Calculated properties

| Compound | Space group | Functional | Result |
|---|---|---|---|
| tetragonal GaMn | I41/amd, no. 141 | r2SCAN | site moments (Mn) 3.31 μB; site moments (Ga) -0.15 μB |
| cubic Fe2Pt | Fd-3m, no. 227 | r2SCAN | site moments (Fe) 2.90 μB; site moments (Pt) 0.38 μB |
| MnCo2GaN | P4/mmm | r2SCAN | site moments (Mn) 2.80 μB; site moments (Co) 1.05 μB; site moments (Ga) -0.11 μB |
| tetragonal Ni15ScZn4 | P4/mmm, no. 123 | r2SCAN | site moments (Sc) -0.09 μB |
| tetragonal Ni8Rh | I4/mmm, no. 139 | r2SCAN | site moments (Rh) 0.86 μB |
| Nb2CoSi2 | Immm | r2SCAN | site moments (Co) 0.41 μB |
| cubic MnRh2Zr | Fm-3m, no. 225 | r2SCAN | site moments (Zr) -0.03 μB; site moments (Mn) 4.12 μB; site moments (Rh) 0.40 μB |
| monoclinic F6Tl2V | C2/m, no. 12 | r2SCAN+U | site moments (V) 0.78 μB |
| monoclinic P4VW | Cm, no. 8 | r2SCAN | site moments (V) 0.44 μB; site moments (W) 0.11 μB |
| Ti2Pd2Sn | R-3m | r2SCAN | site moments (Ti) 0.82 μB; site moments (Pd) 0.05 μB; site moments (Sn) -0.04 μB |
| monoclinic Ac2CaIrO6 | P21/c, no. 14 | r2SCAN | site moments (Ir) 0.49 μB |
| orthorhombic Mn4NbTi3 | Pmmm, no. 47 | r2SCAN | site moments (Nb) -0.43 μB |
| Fr3WF7 | P4/mbm | r2SCAN+U | site moments (W) 0.92 μB |
| Ag2RhF6 | P21/c | r2SCAN | site moments (Ag) 0.14 μB; site moments (Rh) 0.35 μB |
| rhombohedral CsI6K2Pu | R3, no. 146 | r2SCAN+rVV10 | site moments (Pu) 4.93 μB |
| Tl3Y2PuSe6 | C2/m | r2SCAN+rVV10 | site moments (Pu) 4.82 μB |